At the DFT-r2SCAN level, Na$_2$GeS$_3$ (P2$_1$/c) shows a D$_{calc}$ of 2.55 g cm⁻³, an energy above the convex hull of competing phases of -10 meV per atom and a cohesion energy of 3.47 eV/atom. In experiments on it, the density is 2.6 g/cm³ (monoclinic, calculated from lattice parameters, X-ray).
According to r2SCAN+U, Fe2(C2O4)(HPO4)2·4H2O (P21/c) has a D$_{calc}$ of 2.48 g cm⁻³ and an energy above the convex hull of competing phases of 22 meV per atom.
According to DFT-r2SCAN, Co$_2$Al$_2$PbSi (Imma) has a D$_{calc}$ of 7.292 g cm⁻³, a mean nearest-neighbour distance of 2.466 Å, a unit-cell parameter a of 5.704 Å, a b lattice parameter of 5.721 Å, a unit-cell parameter c of 11.37 Å and an average distance from the Pb site to its 9 nearest neighbors of 2.765 Å.
At the r2SCAN+D4 level, orthorhombic FrUO3F (Imma) shows a D$_{calc}$ of 6.39 g cm⁻³.